[MACE-MPA-0 (machine-learned potential)] Al₅Co₂Ni₂Pt(110) surface [P4/mmm], d_slab = 4.0 Å: γ_surf = 1.70 J/m2
[HSE06] OsCd2C6N6 [P-31m]: calculated largest E_g near the Fermi energy = 3.731 eV, calculated occupied-unoccupied gap = 3.731 eV
[MACE-MPA-0 (machine-learned potential)] Al₂MnO₆Sn [R3]: bulk elastic modulus = 183 GPa
[r2SCAN] Al₄Ca₂InPt₃ [P4̄m2]: density of states N(E) averaged over approximately E_F ± 0.4 eV = 0.436 states/eV per atom
[r2SCAN] Bi₂Ge₂InPt₇ [I4/mmm]: E_f = -0.36 eV atom⁻¹
[r2SCAN] Mg2Cu2Ga [Immm]: G = 39.9 GPa, E-modulus = 103 GPa, Poisson ratio (ν) = 0.29, ρ_calc = 5.07 g cm⁻³, bulk modulus of elasticity = 77.4 GPa, universal elastic anisotropy index = 0.75
[HSE06+SOC] Ba2Zn2P2O [C2/m], electrons: highest power factor normalised by the relaxation time at room temperature = 3.3 ×10¹⁰ W/(m K² s), highest power factor normalised by the relaxation time at 600 K = 9.0 ×10¹⁰ W/(m K² s), highest power factor normalised by the relaxation time at 900 K = 16 ×10¹⁰ W/(m K² s)
[r2SCAN] c-N₄Zr₃, +1% (110) biaxial strain: strain-induced change in total energy = 2.407 meV/atom, average in-plane normal stress (+ tensile, − compressive) = 3.341 GPa